HSE06 gives monoclinic MgBe<sub>2</sub>(PO<sub>4</sub>)<sub>2</sub> (C2/c) a calculated smallest valence-to-conduction band separation at the same k-point of 7.84 eV.

HSE06 predicts that orthorhombic Sm(SeO<sub>3</sub>)Cl (Pnma) (remark: 4f levels left out) has a calculated smallest valence-to-conduction band separation at the same k-point of 6.11 eV.

HSE06 gives orthorhombic TlMo<sub>2</sub>O<sub>2</sub>Cl<sub>7</sub> (Pmmn) a calculated smallest valence-to-conduction band separation at the same k-point of 2.48 eV.

HSE06 gives orthorhombic Ba<sub>2</sub>Mn<sub>2</sub>O<sub>5</sub> (Ama2) a calculated smallest valence-to-conduction band separation at the same k-point of 3.13 eV and a calculated band gap with SOC of 3.12 eV.

HSE06 gives cubic V<sub>2</sub>SiO<sub>4</sub> (Fd-3m) a calculated smallest valence-to-conduction band separation at the same k-point of 3.08 eV.

HSE06 predicts that tetragonal Rb<sub>2</sub>KScF<sub>6</sub> has a calculated smallest valence-to-conduction band separation at the same k-point of 8.88 eV and a calculated band gap with SOC of 8.82 eV.

HSE06 predicts that C11H8Cl2N2OS (P-1) has a calculated smallest valence-to-conduction band separation at the same k-point of 4.38 eV and a calculated band gap with SOC of 4.36 eV.

QSGW with the vertex predicts that vacancy-ordered double perovskite Rb<sub>2</sub>SnBr<sub>6</sub> (Fm-3m) (on the r2SCAN+rVV10 structure) has a calculated smallest valence-to-conduction band separation at the same k-point of 3.78 eV.